Computed values

Ca₂Sc₂Ge₂O (I4/mmm, no. 139)
functional: DFT-r2SCAN
solar absorptance of an opaque sample: 59 %
luminous transmittance of a 10 nm thick film: 38 %
bandwidth of hyperbolic dispersion: 0.00 eV
absorptive part ε_2 of the interband dielectric function averaged from 800 to 2500 nm: 12

LaGaN (R3̄m, no. 166)
functional: DFT-r2SCAN
solar absorptance of an opaque sample: 63 %
luminous transmittance of a 10 nm thick film: 37 %
bandwidth of hyperbolic dispersion: 0.00 eV
absorptive part ε_2 of the interband dielectric function averaged from 800 to 2500 nm: 7.1

Ba₂SrIn₂Sb₄ (C2/m, no. 12)
functional: r2SCAN+rVV10
solar absorptance of an opaque sample: 60 %
luminous transmittance of a 10 nm thick film: 31 %
bandwidth of hyperbolic dispersion: 0.00 eV
absorptive part ε_2 of the interband dielectric function averaged from 800 to 2500 nm: 5.8

CuGeSiP₃ (Cm, no. 8)
functional: DFT-r2SCAN
solar absorptance of an opaque sample: 61 %
luminous transmittance of a 10 nm thick film: 32 %
bandwidth of hyperbolic dispersion: 0.00 eV
absorptive part ε_2 of the interband dielectric function averaged from 800 to 2500 nm: 1.4

BaYIn (P4/nmm, no. 129)
functional: DFT-r2SCAN
solar absorptance of an opaque sample: 53 %
luminous transmittance of a 10 nm thick film: 29 %
bandwidth of hyperbolic dispersion: 0.00 eV
absorptive part ε_2 of the interband dielectric function averaged from 800 to 2500 nm: 19

Eu₂Si (Pnma, no. 62)
functional: DFT-r2SCAN
solar absorptance of an opaque sample: 57 %
luminous transmittance of a 10 nm thick film: 28 %
bandwidth of hyperbolic dispersion: 0.00 eV
absorptive part ε_2 of the interband dielectric function averaged from 800 to 2500 nm: 17

In8SbAs7 (F-43m)
functional: r2SCAN+rVV10
solar absorptance of an opaque sample: 64 %
luminous transmittance of a 10 nm thick film: 33 %
absorptive part ε_2 of the interband dielectric function averaged from 800 to 2500 nm: 2.6

Ca₂Lu₂Sn₂O (I4/mmm, no. 139)
functional: DFT-r2SCAN
solar absorptance of an opaque sample: 59 %
luminous transmittance of a 10 nm thick film: 32 %
bandwidth of hyperbolic dispersion: 0.00 eV
absorptive part ε_2 of the interband dielectric function averaged from 800 to 2500 nm: 12